Ni₂Cu₂Al₃ intermetallic [C2/m, monoclinic]
functional: PBE
unit-cell volume: 176.5 Å³
number of formula units Z: 2

cesium potassium hydride (CsKH₂) [P4/nmm, tetragonal]
functional: r2SCAN+rVV10
conventional cell volume (8 atoms): 226.6 Å³
volume per atom: 28.32 Å³

cadmium zinc oxide (CdZn₂O₃) [Cm, monoclinic]
functional: CHGNet 0.3.0 (machine-learned potential)
volume of the unit cell (24 atoms): 333.1 Å³

Cu₃Ta₁₃ intermetallic [Amm2, orthorhombic]
functional: HISS
cell volume (Z = 2): 546.7 Å³

Li2CeS3 [C2/m]
functional: r²SCAN
unit cell volume: 487.2 Å³
number of atoms in the cell: 24
volume per atom: 20.30 Å³

C₅Si₁₁ [Pm, monoclinic]
functional: PET-MAD-S 1.6 (machine-learned potential)
cell volume V (Z = 1): 229.1 Å³

Nb₂NiAu intermetallic [P4/mmm, tetragonal]
functional: r²SCAN
conventional cell volume: 62.80 Å³
number of formula units Z: 1

Co₅Cu₂ intermetallic [C2/m, monoclinic]
functional: PBEsol
unit-cell volume (14 atoms): 148.9 Å³

Mg2Pb4TeSSe4 [C2/m]
functional: PBEsol
volume of the unit cell: 627.9 Å³
number of formula units Z: 2

Sc2IrCu [Immm]
functional: PET-OMat-S (machine-learned potential)
volume of the unit cell (Z = 2): 136.0 Å³

CsAsTeO6 [P312]
functional: r²SCAN
cell volume V: 150.8 Å³
number of atoms in the cell: 9

fcc copper
functional: LDA
cell volume (4 atoms): 43.48 Å³

orthorhombic lithium magnesium nitride
functional: r²SCAN
unit cell volume: 123.7 Å³
number of atoms in the cell: 12

tantalum vanadium silicide (Ta₂VSi₂) [P4/mbm, tetragonal]
functional: r²SCAN
volume of the conventional unit cell: 148.3 Å³
number of atoms in the cell: 10

VB4 [Immm]
functional: PBEsol
volume of the conventional unit cell (10 atoms): 77.26 Å³

Ba₃Zn₄Al₄ intermetallic [I4̄3m, cubic]
functional: r²SCAN
unit cell volume (22 atoms): 554.6 Å³

beryllium mercury zinc sulfide (Be₃HgZn₃S₇) [R3m, rhombohedral]
functional: PBEsol
unit cell volume (hexagonal axes): 746.2 Å³
number of atoms in the cell: 42

Ag₂In₃Bi intermetallic [Fmm2, orthorhombic]
functional: r²SCAN
unit cell volume: 569.9 Å³
number of atoms in the cell: 24

Ti₂O (dititanium monoxide) [Pnnm, orthorhombic]
functional: HSE06
volume of the conventional unit cell: 71.13 Å³
number of formula units Z: 2

Li2ScTlS2Se2 [P1]
functional: r2SCANh
volume of the conventional unit cell (Z = 1): 199.3 Å³
volume per atom: 24.92 Å³

lithium gold sulfide (Li₃AuS₂) [R32, rhombohedral]
functional: MACE-MPA-0 (machine-learned potential)
cell volume V (hexagonal axes, Z = 3): 409.2 Å³

K2NiF4-type VSr₂O₄
functional: r²SCAN
conventional cell volume (Z = 2): 183.8 Å³
volume per atom: 13.13 Å³

thallium silver telluride (TlAgTe) [Pnma, orthorhombic]
functional: HSE06
unit-cell volume: 344.6 Å³
number of atoms in the cell: 12

silver iron zirconium oxide (AgFeZrO₄) [Pnma, orthorhombic]
functional: PBE+U
unit cell volume (28 atoms): 360.1 Å³
volume per atom: 12.86 Å³

thulium nickel phosphide (TmNi₂P₂) [I4/mmm, tetragonal]
functional: r²SCAN
volume of the conventional unit cell (Z = 2): 137.4 Å³

GdPt₃ intermetallic [Pm3̄m, cubic]
functional: MACE-MPA-0 (machine-learned potential)
cell volume V (Z = 1): 72.07 Å³
volume per atom: 18.02 Å³

Ba₃Sr intermetallic [Fm3̄m, cubic]
functional: r²SCAN
volume of the unit cell: 1003 Å³
number of formula units Z: 4
volume per atom: 62.70 Å³

AlGaAsSb [Pmm2, orthorhombic]
functional: PBE
unit cell volume: 107.2 Å³
number of atoms in the cell: 4

TaTiRu₁₀ intermetallic [Imm2, orthorhombic]
functional: HSE06
unit cell volume: 330.9 Å³
number of formula units Z: 2

tetragonal YLiO₂ [I4₁/amd, tetragonal]
functional: MACE-MPA-0+D3(BJ) (machine-learned potential)
volume of the conventional unit cell (Z = 4): 197.9 Å³

C₃Si₅ [R3m, rhombohedral]
functional: MS-PBEl
unit-cell volume (hexagonal axes, 24 atoms): 292.8 Å³

LiFe6Ge6 [P6/mmm]
functional: r²SCAN
unit cell volume (39 atoms): 530.8 Å³
volume per atom: 13.61 Å³